DFT results

With r2SCAN, we obtain for the (116) surface of Ni8Al2P [I4/mmm] (no spin) a surface formation energy of 2.0 J m⁻².
Calculations on interstitial carbon in amorphous La₀.₂Al₀.₂O₀.₆ (averaged over sites) with HSE06 (remark: this method missed its lab check; a learned potential made the glass; often inside a band) yield a vertical charge transition level above the VBM, charge +1 to 0 of 5.11 eV, a vertical defect level below E_c, charge state +1 to 0 of 0.17 eV, a vertical charge transition level above the VBM, charge -1 to -2 of 5.32 eV and a vertical defect level below E_c, charge state -1 to -2 of -0.05 eV.
With HSE06, we obtain for ZnGeI₂Br₄ [No. 15] a calculated band gap E_g of 3.6 eV.
With r2SCAN, we obtain for Sr₂B₂O₅ (strontium pyroborate) [No. 14] an electron polaron coupling constant α of 2.71, an electron-polaron binding energy E_b of 155 meV, a polaron effective mass m*_p (electron) of 0.87 m0 and a mean LO phonon frequency ω_LO of 55 meV.
Calculations on Ni3Sn2V(PO4)6 [R3] with r2SCAN+U yield a size of the spin moment per nickel atom with spin-orbit interaction included of 1.71 μB, a size of the spin moment per vanadium atom with spin-orbit interaction included of 0.82 μB and a spin contribution to the total magnetic moment with SOC of 3.00 μB per formula unit.
Calculations on HfZr₂Zn₂ intermetallic [No. 127] with r2SCAN yield a hafnium electric field gradient (V_zz) of 7.70 ×10²¹ V/m², an EFG asymmetry parameter η at the Hf site of 0.00, an absolute value of the nuclear quadrupole coupling constant of hafnium of 628 MHz, a highest Hf NQR frequency of 134 MHz, a zirconium electric field gradient (V_zz) of -5.90 ×10²¹ V/m² and an EFG asymmetry parameter η at the Zr site of 0.55.
With r2SCAN+rVV10, we obtain for TaSbO₄ [No. 141] a net spin moment of 0.0 μB per atom.
With r2SCAN+U, we obtain for LaMn₃Rh₄O₁₂ (lanthanum manganese rhodium oxide) [No. 204] a formation energy from the elements of -1.8 eV/atom.
With r2SCAN+rVV10 with HSE06 band edges, we obtain for arsenic on the tungsten site in 2H-tungsten diselenide (remark: further charges may be stable) a zero-phonon energy for electron capture at a centre of charge 0 of 0.98 eV, a reorganisation energy λ for electron capture by a centre of charge 0 of 0.02 eV, a PL band maximum ħω_max for radiative capture of a CBM electron in charge state 0 of 0.95 eV and a free-to-bound emission linewidth at 300 K (electron capture in charge state 0) of 0.08 eV.
Calculations on F-43m CdS(100) on I4mm Pb2ZrTiO6(110) [perovskite (100)] with r2SCAN+rVV10 yield a separation work of 1.04 J m⁻², a minimum atom–atom distance between film and substrate of 2.19 Å and an interfacial dipole energy of 0.0884 eV.
Calculations on Ca3ZnGa2 [P4/mmm] with r2SCAN yield a shortest Ca–Ga distance of 3.16 Å and a shortest Ca–Zn distance of 3.17 Å.
With r2SCAN+SOC, we obtain for electrons as charge carriers in Sb₂S₃ (antimony trisulfide) [No. 2] a S at carrier concentration 1e+18 cm⁻³ and T = 900 K of -642 μV K⁻¹, a S at carrier concentration 1e+19 cm⁻³ and T = 900 K of -445 μV K⁻¹, a S at carrier concentration 1e+20 cm⁻³ and T = 900 K of -254 μV K⁻¹ and a S at carrier concentration 1e+21 cm⁻³ and T = 900 K of -97 μV K⁻¹.
With r2SCAN, we obtain for La₂Ru₂Ge₂B [No. 12] a shortest Ru–B distance of 1.96 Å, a shortest Ru–Ge distance of 2.45 Å and a shortest La–B distance of 2.85 Å.
Calculations on amorphous Te₅₆Ge₃₇Se₇ with r2SCAN+rVV10 (remark: a learned potential made the glass) yield a harmonic c_V at 100 K of 0.187 J/(g K), a harmonic c_V at 150 K of 0.212 J/(g K), a harmonic c_V at 200 K of 0.223 J/(g K), a harmonic c_V at 250 K of 0.229 J/(g K), a harmonic c_V at 300 K of 0.232 J/(g K) and a harmonic c_V at 400 K of 0.236 J/(g K).
With r2SCAN+rVV10, we obtain for Bi₃InS₆ (bismuth indium sulfide) [No. 36] a ratio of bulk to shear moduli (K/G) of 3.01, a P-wave velocity V_P of 3.64 km s⁻¹, a transverse sound velocity of 1.75 km s⁻¹, a Debye velocity of 1.97 km s⁻¹, a θ_Debye of 200 K and a minimum lattice thermal conductivity of 0.46 W/m-K.
With r2SCAN, we obtain for Zr₂N (zirconium nitride) [No. 136] a bulk elastic modulus of 184 GPa.
Calculations on Hf₂InO (hafnium indium oxide) [No. 194] with mBEEF yield an average volume per atom of 16 Å3/atom.
With r2SCAN, we obtain for Fe₂IrPt₅ intermetallic [No. 55] a net spin moment of 0.0 μB per atom.
Calculations on YMnIrSi₂ (yttrium manganese iridium silicide) [No. 119] with r2SCAN yield a bulk elastic modulus of 149 GPa.
Calculations on SrCa₂Pd intermetallic [No. 62] with r2SCAN yield an interband contribution to ε_2 at 0.5 eV of 93, an interband contribution to ε_2 at 0.75 eV of 45, an interband contribution to ε_2 at 1 eV of 25, an interband contribution to ε_2 at 1.25 eV of 19, an interband contribution to ε_2 at 1.5 eV of 14 and an interband contribution to ε_2 at 2 eV of 6.3.
Calculations on okayamalite (Ca₂SiB₂O₇) with r2SCAN yield a shear modulus of elasticity of 94.3 GPa, a tensile modulus of 235 GPa, a Poisson's ratio of 0.25, a theoretical density of 3.31 g/cm^3, a bulk modulus B of 154 GPa and a Ranganathan–Ostoja-Starzewski anisotropy index of 0.15.
Calculations on Sc4Ir3In [P4/mmm] with r2SCAN yield a mean atoms-in-molecules (AIM) charge on Sc of 1.60 e, a mean atoms-in-molecules (AIM) charge on Ir of -1.92 e and a mean atoms-in-molecules (AIM) charge on In of -0.64 e.
With r2SCAN, we obtain for Zr₄CrBi₂ intermetallic [No. 140] an on-site magnetic moment m_Zr of 0.27 μB, an on-site magnetic moment m_Cr of -1.87 μB and an on-site magnetic moment m_Bi of -0.04 μB.
With HSE06, we obtain for Hf₂NbSb (hafnium niobium antimonide) [No. 123] a calculated band gap E_g of 0.0 eV.
Calculations on KAmGeS₄ [No. 4] with r2SCAN+rVV10 yield a spin splitting between the valence band edges of 0.58 eV and an energy of the other spin channel's band edge above the conduction band minimum of 2.12 eV.
Calculations on MnNiIr₂ intermetallic [No. 119] with r2SCAN yield a size of the spin moment per manganese atom with spin-orbit interaction included of 3.47 μB.
Calculations on Fe4Pd3Pt2 [C2/m] with r2SCAN yield a net spin moment of 1.6 μB per atom.
Calculations on Ti4Co4Ge7 [I4/mmm] with r2SCAN yield an absorptive part ε_2 of the interband dielectric function averaged from 800 to 2500 nm of 38.
Calculations on FrInPb [P4/nmm] with r2SCAN yield a product of resistivity and electron mean free path along the least favourable axis of 325 ×10⁻¹⁶ Ω m².
With r2SCAN, we obtain for Zr₃Ta₃N (zirconium tantalum nitride) [No. 227] an interband contribution to ε_2 at 3 eV of 16 and an interband contribution to ε_2 at 5 eV of 9.8.
Calculations on electrons as charge carriers in CaV₂O₆ (calcium metavanadate) [No. 12] with r2SCAN+SOC yield a (PF/τ)_max (300 K) of 37 ×10¹⁰ W/(m K² s), a (PF/τ)_max (600 K) of 41 ×10¹⁰ W/(m K² s) and a (PF/τ)_max (900 K) of 37 ×10¹⁰ W/(m K² s).
Calculations on BiFePtO6 [P-31c] with r2SCAN+U yield a bulk elastic modulus of 142 GPa.